formula; symmetry; theory; intensity reflection coefficient at 450 nm [%]; intensity reflection coefficient at 550 nm [%]; intensity reflection coefficient at 633 nm [%]; intensity reflection coefficient at 650 nm [%]
Ti4Ir5Al; P4/mmm; DFT (r2SCAN); 51; 45; 41; 40
ZrRhAu2; I-4m2; DFT (r2SCAN); 53; 57; 52; 52
Ba2Pd4InSn3; P-4m2; DFT (r2SCAN); 38; 65; 69; 70
Sr2Ni5Zn5; Pmmm; DFT (r2SCAN); 49; 55; 62; 64
USbTe; P4/nmm; r2SCAN+rVV10; 38; 31; 31; 33
Ta3Rh5; Cmmm; DFT (r2SCAN); 55; 54; 55; 55
U2AsN2; P-3m1; DFT (r2SCAN); 41; 43; 45; 45
Sc6GaSn2; P-62m; DFT (r2SCAN); 44; 48; 55; 54
Sr3ZnIn2; Cmmm; DFT (r2SCAN); 59; 61; 61; 62
TbAl3; R-3m; DFT (r2SCAN); 63; 59; 57; 58
CaLaNi4; F-43m; DFT (r2SCAN); 53; 51; 56; 57